PET-OMat-S (machine-learned potential) gives Cu₄Co₃Ti₃ in P3m1 a cell volume V of 129.1 Å³, a number of formula units Z of 1 and a volume per atom of 12.91 Å³.

r²SCAN gives EuTc5H4 in Cmmm a volume of the unit cell (Z = 2) of 233.2 Å³.

rVV10 predicts that CaSnO3 in Pnma has a conventional cell volume (20 atoms) of 257.8 Å³ and a volume per atom of 12.89 Å³.

SevenNet-l3i5 (machine-learned potential) predicts that Ru₃Co₂Mn in Amm2 has a cell volume (12 atoms) of 151.1 Å³.

r²SCAN predicts that NiCoRuSi₆ in P3m1 has a volume of the conventional unit cell of 120.4 Å³ and a number of atoms in the cell of 9.

r²SCAN gives BaCdSn2O6 in R32 a cell volume V (hexagonal axes, Z = 3) of 400.0 Å³.

r²SCAN predicts that Sc2Mg2Ag2AuZn in P-4m2 has a cell volume of 147.2 Å³, a number of formula units Z of 1 and a volume per atom of 18.40 Å³.

HSE06+D3 gives Pb3Bi2Te2Se4 in R-3m a cell volume (hexagonal axes, 33 atoms) of 961.3 Å³.

r²SCAN+U predicts that WTl₂KF₆ in P2₁/c has a volume of the conventional unit cell (Z = 2) of 372.6 Å³ and a volume per atom of 18.63 Å³.

GGA-PBE gives ferrite (Fe) a unit cell volume of 22.69 Å³ and a number of atoms in the cell of 2.

GGA-PBEsol gives Ta₂Li₁₆N₈O in R3̄ a unit cell volume (hexagonal axes) of 770.6 Å³ and a number of atoms in the cell of 81.

r²SCAN predicts that V2TaIr in P42/mmc has a cell volume (Z = 2) of 118.3 Å³.

rVV10 gives MoS₂ in P6̄m2 a unit cell volume (3 atoms) of 59.87 Å³ and a volume per atom of 19.96 Å³.

CHGNet 0.3.0 (machine-learned potential) predicts that double perovskite TaLa₂NaO₆ has a volume of the conventional unit cell of 284.7 Å³ and a number of atoms in the cell of 20.

PET-OMat-S (machine-learned potential) gives In₅AlGa₆As₃Sb₉ in Cm a cell volume of 1487 Å³ and a number of atoms in the cell of 48.

r²SCAN predicts that Zr₂ScN₂ in Immm has a volume of the unit cell (10 atoms) of 145.1 Å³.